Computed values

- NiPd₂F₈ (C2/m): r2SCAN+U electron density of states mass 5.7 m_e, effective density of conduction states at 300 K 3.4e+20 per cm³, distance to the next conduction band of its spin 0.09 eV, hole mass 4.7 m_e, hole density of states mass 8.3 m_e, effective density of valence states at 300 K 5.9e+20 per cm³
- Ba6Zn7F26 (C2/m): r²SCAN electron density of states mass 0.54 m_e, effective density of conduction states at 300 K 1e+19 per cm³, distance to the next conduction band 1.27 eV, hole mass 8.1 m_e, hole density of states mass 8.5 m_e, effective density of valence states at 300 K 6.2e+20 per cm³
- Y₇Ta₃O₁₈ (P-1): r²SCAN electron density of states mass 1.9 m_e, effective density of conduction states at 300 K 6.6e+19 per cm³, distance to the next conduction band 0.23 eV, hole mass 2.2 m_e, hole density of states mass 2.2 m_e, effective density of valence states at 300 K 8e+19 per cm³
- CaYAlO₄ (I4mm): r²SCAN electron density of states mass 0.60 m_e, effective density of conduction states at 300 K 1.2e+19 per cm³, distance to the next conduction band 1.47 eV, hole mass 1.2 m_e, hole density of states mass 3.2 m_e, effective density of valence states at 300 K 1.4e+20 per cm³
- CuIn₂S₃Cl (R-3m): r²SCAN electron density of states mass 0.23 m_e, effective density of conduction states at 300 K 2.8e+18 per cm³, distance to the next conduction band 0.74 eV, hole mass 1.5 m_e, hole density of states mass 5.9 m_e, effective density of valence states at 300 K 3.6e+20 per cm³
- Cd₂UF₈ (I-42m): r2SCAN+U electron density of states mass 12 m_e, effective density of conduction states at 300 K 1.1e+21 per cm³, distance to the next conduction band of its spin 0.00 eV, distance to the conduction bottom of the other spin 0.50 eV, hole mass 37 m_e, hole density of states mass 11 m_e
- KMnAsCl₆ (P312): r2SCAN+U+rVV10 electron density of states mass 2.5 m_e, effective density of conduction states at 300 K 1e+20 per cm³, distance to the next conduction band of its spin 0.03 eV, hole mass 26 m_e, hole density of states mass 19 m_e, effective density of valence states at 300 K 2e+21 per cm³
- Co2Mn3O8 (Pmn21): r2SCAN+U electron density of states mass 3.0 m_e, effective density of conduction states at 300 K 1.3e+20 per cm³, distance to the next conduction band of its spin 0.00 eV, distance to the conduction bottom of the other spin 0.60 eV, hole mass 9.2 m_e, hole density of states mass 7.7 m_e